First-principles data

r2SCAN+rVV10 gives monoclinic C8H14K2O12 [P2_1/c] a theoretical band gap of 4.85 eV.

r2SCAN meta-GGA predicts that orthorhombic TiFe6Si5 [Immm] has a shear modulus of 169 GPa, an E of 419 GPa, a lateral contraction ratio ν of 0.24, a theoretical density of 6.90 g cm⁻³, a bulk modulus −V(∂P/∂V) of 269 GPa and a universal anisotropy index A^U of 0.02.

r2SCAN+rVV10 predicts that YNpCl6 [C2] has a net magnetization of 0.19 T.

GGA-PBEsol predicts that cubic ScMnRhPt [F-43m] has a minimum optical phonon frequency ω_min at the Γ point (imaginary modes negative) of 130.2 cm⁻¹.

PET-MAD-S 1.6 (machine-learned potential) predicts that monoclinic Mg8Pt4Pd2ZnIn [P2/m] has a formation energy of -0.69 eV per atom.

HSE06 hybrid DFT predicts that NbGe [P213] has a theoretical band gap of 0.00 eV.

r2SCAN meta-GGA gives orthorhombic Mg2Au8In [Immm] an Au 5d PDOS at EF (states/eV/Au atom) of 0.059, an In 5s PDOS at EF (states/eV/In atom) of 0.091 and an In 5p PDOS at EF (states/eV/In atom) of 0.44.

r2SCAN+rVV10 gives Sc(0001) on BN(0001) (layered boron nitride structure) (remark: this method failed its lab check) an interfacial cleavage energy of 0.74 J/m², an adhesion energy Wad (capped at twice the metal's surface energy) of 0.74 J/m² and a wetting angle θ of 120 degrees.